Task: estimate the MACE-MPA-0 (machine-learned potential) result for Au2In2SSe3 (C2) (remark: doubtful: it relaxed to a cell whose proportions differ from the given one's by over 8%).
Answer: unit-cell volume (16 atoms) 456.2 Å³ and volume per atom 28.51 Å³

Task: estimate the r2SCAN+rVV10 result for GeSb2S4 (R-3m).
Answer: cell volume (hexagonal axes, 21 atoms) 481.7 Å³

Q: What does SCAN give for wurtzite CdTe?
A: The unit cell volume is 139.6 Å³, the number of formula units Z is 2 and the volume per atom is 34.90 Å³.

Task: estimate the r2SCAN+rVV10 result for PuSc2Se6Tl3 (C2/m).
Answer: unit cell volume (24 atoms) 648.7 Å³

Task: estimate the PET-OMat-S (machine-learned potential) result for NbNi2 (Fd-3m).
Answer: cell volume (Z = 8) 312.0 Å³

Task: estimate the DFT (LDA) result for ZrCuZn2 (F-43m).
Answer: conventional cell volume (16 atoms) 229.9 Å³ and volume per atom 14.37 Å³

Q: What does DFT (r2SCAN) give for N4O2Zr5 (C2/m)?
A: The volume of the conventional unit cell is 279.8 Å³ and the number of formula units Z is 2.

Task: estimate the r2SCAN+D3(BJ) result for GaSbSe2Te (P3m1).
Answer: volume of the conventional unit cell 129.5 Å³ and number of formula units Z 1

Task: estimate the MEAM (force field) result for Ni7Ti5 (P-3m1).
Answer: conventional cell volume (12 atoms) 155.8 Å³

Q: What does PET-OMAD-S (machine-learned potential) give for HfN4Zr7 (P3m1)?
A: The unit cell volume is 189.9 Å³ and the number of atoms in the cell is 12.

Q: What does PBE+D3(BJ) give for Al2SSe (R3m)?
A: The cell volume V (hexagonal axes) is 274.8 Å³, the number of formula units Z is 3 and the volume per atom is 22.90 Å³.

Q: What does PET-OMat-S (machine-learned potential) give for Ba4I4S3Se (C2)?
A: The volume of the conventional unit cell is 942.5 Å³, the number of formula units Z is 2 and the volume per atom is 39.27 Å³.